We ran DFT (PBEsol) on tetragonal WRuRhAl in P4mm, tetragonal and found that its elastic Debye temperature is 452.2 K.

We ran DFT (PBEsol) on tetragonal TaMo2 in I4/mmm, tetragonal and found that its elastic Debye temperature is 397.0 K.